Calculated properties

| crystal | symmetry | theory | result |
|---|---|---|---|
| szomolnokite (FeSO4·H2O) | C2/c | RPBE | C33 54.6 GPa; C44 19.1 GPa; C66 28.3 GPa |
| Re2WV2 | R-3m | DFT-PBEsol | C33 505.2 GPa; C44 159.3 GPa; Poisson's ratio (Voigt–Reuss–Hill average) 0.291; speed of sound (longitudinal, polycrystalline) 5.707 km/s; speed of sound (shear waves, polycrystal) 3.096 km/s; ΘD (elastic) 426.2 K |
| ZnPdSr2 | R3m | DFT-PBEsol | C33 28.85 GPa; C44 6.66 GPa; direction-averaged Drude plasma frequency 3.879 eV; ab-plane unscreened plasma frequency 3.876 eV; intraband plasma energy for polarisation parallel to the c axis 3.885 eV; direction-averaged resistivity scaling figure of merit (ρ0λ) 19.27 10⁻¹⁶ Ω m² |
| ZrBi2CaO6 | R3 | DFT (LDA) | C33 117.3 GPa; C44 41.68 GPa; Poisson's ratio (Voigt–Reuss–Hill average) 0.346; speed of sound (longitudinal, polycrystalline) 4.562 km/s; speed of sound (shear waves, polycrystal) 2.212 km/s; ΘD (elastic) 303.4 K |